Computed values

Formula; Space group; Case; Functional; Remark; Mean electron mass [electron masses]
monoclinic yttrium indate (YInO3); Cm, monoclinic; -; EV93; -; 0.37
monoclinic Mg3Sr3SeTeS4; C2, monoclinic; -; BEEF-vdW; doubtful; 0.49
orthorhombic tin(II) oxide (SnO); Pmn2_1, orthorhombic; (100) in-plane biaxial strain of -1%; HSE06+D3(BJ); -; 0.29
rhombohedral Hg3MgSeTe3; R3m, rhombohedral; -; HSE06; doubtful: the gap is so narrow that the bands may be inverted; 0.03
BaLuCuFeO5; P4mm; -; r²SCAN+U; -; 1.00
monoclinic CoPbKBr5; C2/c, monoclinic; -; r²SCAN+U+rVV10; -; 13.00
monoclinic C10H24P2O4; C2/m, monoclinic; under uniaxial strain of +2% in the [001] direction; rVV10; -; 1.94
triclinic C20H10N4O2; P-1, triclinic; under 2 GPa; r²SCAN+D3(BJ); -; 1.55
Sr5As3O12F apatite; -; -; r2SCAN; -; 0.47
trigonal Bi2Ca2Ba; P-3m1, trigonal; -; LDA; -; 0.46
orthorhombic Cr2CaS4; Imma, orthorhombic; -; r2SCAN; -; 0.55
rhombohedral Sn3Li4O8; R-3m, rhombohedral; -; r2SCAN; -; 0.39
Cs2RbLaF6; Fm-3m; -; HSE06; -; 0.50
trigonal Fe3TiSi2; P-3m1, trigonal; -; r2SCAN; -; 2.40
FeOF; P41212; -; r²SCAN+U; -; 4.30
Ba6RhP2Cl3; C2/m; -; r²SCAN+rVV10; -; 2.80